ordered CuGa<sub>0.5</sub>Al<sub>0.5</sub>Se<sub>2</sub> (I-4, no. 82) by r2SCAN shifted to the HSE06 gap → RI at 589 nm (polarization ⊥ c) 3.02, refractive index along the c axis at 589 nm 2.98